Simulation summary

According to r2SCAN+U, CuNiP2O7 [C2] has an antiferromagnetic-to-paramagnetic transition temperature of 30 K, a mean-field critical temperature of 39 K, a Weiss temperature θW of -29 K, an energy span of the magnon dispersion of 20 meV, a maximum spin wave speed c_max of 5.6 km s⁻¹ and a min. magnon speed of 2.8 km s⁻¹.